- film of Ti3O(0001) on c-BN(111)B: r2SCAN+rVV10 with HSE06 band edges (remark: this method failed a lab check: a barrier's change between two metals on one substrate) electron barrier height 4.62 eV, hole barrier height 1.18 eV
- Rb2ThSnTe4 (P2/m, monoclinic): r2SCAN+rVV10 energy above hull (E_hull) 6 meV per atom, E_coh 3.85 eV per atom, ρ_calc 5.50 g cm⁻³, energy of formation including the spin-orbit interaction -1.153 eV per atom
- Li2ScSbSe4 (P2/m): DFT-r2SCAN V_zz at the Sc nucleus -0.25 ×10²¹ V/m², Sc-site field-gradient asymmetry parameter 0.75, modulus of the scandium nuclear quadrupole coupling e²Qq/h 1.30 MHz, highest-frequency Sc NQR line 0.263 MHz, V_zz at the Sb nucleus 1.88 ×10²¹ V/m², Sb-site field-gradient asymmetry parameter 0.02
- MgPbSnTe3 (P3m1, trigonal), +1.5% strain applied along the [0001] axis: rSCAN theoretical band gap 0.15 eV
- CaLa3Co2O8 (Cm, monoclinic): r2SCAN+U and HSE06 high-frequency dielectric constant ε_∞ 5.54, phonon contribution to the static permittivity 23.0, RI 2.35, birefringence Δn 0.312, below-gap reflectance 0.163, electronic polarizability α_e 26.6 Å³ per formula unit
- Sr2Pd3AuBi4 (P-4m2, tetragonal): r2SCAN+rVV10 volume per atom 25.7 Å³ per atom
- Li3Ce3PaS8 (R-3m): DFT-r2SCAN energy above hull (E_hull) 59 meV per atom, E_coh 5.13 eV per atom, ρ_calc 4.26 g cm⁻³, energy of formation including the spin-orbit interaction -2.014 eV per atom
- CuPdAsSe2 (Cmc21, orthorhombic): DFT-r2SCAN elastic stiffness constant C44 18.0 GPa, elastic stiffness constant C55 30.6 GPa, elastic stiffness constant C66 33.9 GPa
- BaNiN (P4/mmm, tetragonal): DFT-r2SCAN bandwidth of hyperbolic dispersion 0.71 eV, mean interband ε″ (800–2500 nm) 5.6
- In5Al2P4As3 (R3m, rhombohedral): DFT-HSE06 theoretical smallest valence-to-conduction band gap at the same k-point 1.261 eV, directionally averaged hole effective mass (harmonic mean) 0.211 m_0
- Sn2Ge2SSe3 (Pm), 4 + 4 superlattice: MS2 theoretical band gap 0.42 eV
- Ni10GeB3 (Fm-3m, cubic): DFT-r2SCAN bare plasma frequency ω_pl 2.61 eV, square root of the mean-square Fermi velocity 2.78 ×10⁵ m/s, ρλ 22.0 ×10⁻¹⁶ Ω m²